Computed values

| formula | space group | system | theory | result | experiment |
|---|---|---|---|---|---|
| single-layer MoSSe (S side down) on a TaS2 electrode | - | - | r2SCAN+rVV10 | unrelaxed work of separation 0.326 J/m²; spacing 3.20 Å; work function of the contact 6.13 eV; change of vacuum level on adding the sheet -0.923 eV | - |
| SrIr2Al9 | P6/mmm | - | r2SCAN | bulk modulus 94 GPa | - |
| ZnMnFe4O8 | F-43m | - | r2SCAN+U | mean phonon frequency (Zn) 181 cm-1; mean phonon frequency (Mn) 215 cm-1; mean phonon frequency (Fe) 246 cm-1; mean phonon frequency (O) 437 cm-1 | - |
| Au2ZrTe3 | P2_1/m | - | r2SCAN+rVV10 | exfoliation energy 21.7 meV/Å²; exfoliation energy 86 meV/atom; layer work function 4.27 eV; layer thickness between outermost nuclei 4.04 Å; layer spacing in the crystal 6.93 Å | - |
| ScPd | Pm-3m | - | BLYP | lattice constant a 3.356 Å | a = 3.283 Å (CsCl type) |
| C12H8MnN4S2 | C2/c | (010) surface plane, top layer 4 H (out of MnH4S2), then 2 C, 2 C, 2 C, 2 C, 2 H, C2N2, 2 H, MnS2 (out of MnH4S2) and 2 C | r2SCAN+rVV10 | empty surface states below conduction bottom 0.85 eV; tensile surface stress averaged over directions 0.1 N/m | - |
| K2AgSb | Cmcm | barium-for-potassium substitution (BaK) | DD-RSH-CAM | transition level above valence band (+1/0) 2.04 eV; transition level below conduction band (+1/0) 0.05 eV | - |
| KMgBiCl6 | P312 | pressurized to 3 GPa | r2SCAN | volume 26.4 Å³/atom | - |